r2SCAN+rVV10 with HSE06 band edges run on In₂TeSe₂ [I4₁md, tetragonal], Se_Te defect finished: (+1/0) CTL above the VBM = 0.06 eV, (+1/0) CTL below the CBM = 2.14 eV
r2SCAN with HSE06 band edges run on lithium calcium germanate [I4̄2m, tetragonal], Na_Ca defect (remark: further charges may be stable) finished: (0/-1) CTL above the VBM = 1.22 eV, (0/-1) CTL below the CBM = 4.95 eV